Simulation summary

With LDA (VWN), we obtain for cubic perovskite BaRuO3 [Pm-3m] (remark: doubtful) a net magnetic moment of 0.61 μB/formula unit. Calculations on cubic Mn₄Se₃S [P4̄3m] with PBEsol (remark: not the ground state) yield a net magnetic moment of 19.22 μB/formula unit. Calculations on tetragonal LaCo₂Ga₂ [P4/nmm] with r2SCAN yield a net magnetic moment of 0.00 μB/formula unit. Calculations on NaCuMnS2 [P2/m] with r2SCAN yield a net magnetic moment of 0.00 μB/formula unit. With PBE, we obtain for monoclinic Ba₃VP₃ [P2₁/c] a net magnetic moment of 0.00 μB/formula unit. Calculations on tetragonal HgGaAlSiAs₄ [I4̄] with r²SCAN+rVV10 yield a net magnetic moment of 0.00 μB/formula unit. Calculations on Ag4Mn3Te8 [R-3m] with r²SCAN+rVV10 yield a net magnetic moment of 10.73 μB/formula unit. Calculations on SrAl4O7 [C2/c] with r2SCAN yield a net magnetic moment of 0.00 μB/formula unit. Calculations on tetragonal NpOSe [P4/nmm] with r2SCAN (remark: the magnetic order is undecided) yield a net magnetic moment of 3.0 μB/formula unit. With r²SCAN+rVV10, we obtain for rhombohedral LiMgZr₂ [R3̄] a net magnetic moment of 0.00 μB/formula unit. Calculations on tetragonal HfZrCoSi₂ [I4̄m2] with MS0 (remark: another spin order may be lower) yield a net magnetic moment of 1.56 μB/formula unit. With r²SCAN+rVV10, we obtain for Hg3Cd2ZnP12 [C2221] a net magnetic moment of 0.00 μB/formula unit.